DFT results

When Ti3Ta2Ge (space group R-3m, #166) is calculated with HSE06 hybrid DFT, the cell volume V (hexagonal axes, 18 atoms) is 301.5 Å³ and the volume per atom is 16.75 Å³.
When BaSrSmAgO5 (space group Pmc21) is calculated with r2SCAN meta-GGA, the unit-cell volume is 275.2 Å³ and the number of formula units Z is 2.
When FeMn2Mo3W3Nb3 (space group Imm2, #44) is calculated with r2SCAN meta-GGA (remark: doubtful), the cell volume V is 361.6 Å³ and the number of atoms in the cell is 24.
We ran HSE06 hybrid DFT on NiIrGeSi (space group Pmc21, #26) and found that its volume of the conventional unit cell is 109.6 Å³ and its number of atoms in the cell is 8.
When Sc5CO5 (space group C2/m, #12) is calculated with r2SCAN meta-GGA, the conventional cell volume (Z = 2) is 262.5 Å³.
We ran r2SCAN meta-GGA on RhPt3Mo4 (space group Cmm2, #35) and found that its cell volume V (16 atoms) is 239.2 Å³ and its volume per atom is 14.95 Å³.
When AlIn6N7 (space group C2/m, #12) is calculated with SevenNet-l3i5 (machine-learned potential), the unit-cell volume (28 atoms) is 349.9 Å³.
When HfSbSiSe6 (space group P-1, #2) is calculated with HSE06+D3, the cell volume (Z = 4) is 906.8 Å³ and the volume per atom is 25.19 Å³.